Calculated properties

## Zr₄AlPN₂ [No. 187]
r²SCAN results
permittivity at 633 nm (ε1): 4.2
permittivity at 633 nm (ε2): 21

## TiV₅C₆ [No. 12]
r²SCAN results
permittivity at 633 nm (ε1): 13
permittivity at 633 nm (ε2): 18

## Cu₂Au₆Al [No. 12]
r²SCAN results
permittivity at 633 nm (ε1): -13
permittivity at 633 nm (ε2): 6.8

## Zn₅Ga₃ [No. 119]
r²SCAN results
permittivity at 633 nm (ε1): -35
permittivity at 633 nm (ε2): 22

## Ni₂PdB [No. 63]
r²SCAN results
permittivity at 633 nm (ε1): -9.5
permittivity at 633 nm (ε2): 18

## Ca₂Rh₃Si [No. 166]
r²SCAN results
permittivity at 633 nm (ε1): -2.5
permittivity at 633 nm (ε2): 25

## Ca₂Ni₃ZnGe₄ [No. 115]
r²SCAN results
permittivity at 633 nm (ε1): -5.7
permittivity at 633 nm (ε2): 11

## Ca₃Y₅ [No. 123]
r²SCAN results
permittivity at 633 nm (ε1): -6.1
permittivity at 633 nm (ε2): 12

## MgCoAl₄ [No. 51]
r²SCAN results
permittivity at 633 nm (ε1): 5.0
permittivity at 633 nm (ε2): 35

## MoPt6Zn [P4/mmm]
r²SCAN results
permittivity at 633 nm (ε1): -0.99
permittivity at 633 nm (ε2): 48

## Ti₄NbN [No. 15]
r²SCAN results
permittivity at 633 nm (ε1): 0.96
permittivity at 633 nm (ε2): 22

## Mg5Ge3 [I4/mcm]
r²SCAN results
permittivity at 633 nm (ε1): 9.8
permittivity at 633 nm (ε2): 32

## HfZn2 [P-62m]
r²SCAN results
permittivity at 633 nm (ε1): 4.0
permittivity at 633 nm (ε2): 26

## Nb2WGa2 [P4/mbm]
r²SCAN results
permittivity at 633 nm (ε1): 6.4
permittivity at 633 nm (ε2): 19

## CaAg₆Ga₂ [No. 123]
r²SCAN results
permittivity at 633 nm (ε1): -17
permittivity at 633 nm (ε2): 9.9

## MnZr₂N₃ [No. 71]
r²SCAN results
permittivity at 633 nm (ε1): 12
permittivity at 633 nm (ε2): 10